Calculated properties

When RuAl (B₂) at aluminum richness 1 is calculated with PBE, the mean surface energy is 1.34 J/m², the spread of the work function is 104 meV and the mean surface stress is -1.83 N/m.